PBE0 run on neodymium tantalate (space group P2_1/c, monoclinic) finished: unit cell volume = 317.3 Å³, number of formula units Z = 4
PBEsol run on BaS (space group P63/mmc) finished: volume of the conventional unit cell = 124.5 Å³, number of formula units Z = 2, volume per atom = 31.12 Å³
PET-OMat-S+D3(BJ) (machine-learned potential) run on Sb2SeTe2 (space group R3m, rhombohedral) finished: unit-cell volume (hexagonal axes) = 894.1 Å³, number of atoms in the cell = 30
PBEsol run on Cu3Au3As2 (space group Fmmm, orthorhombic) finished: unit cell volume (Z = 4) = 819.2 Å³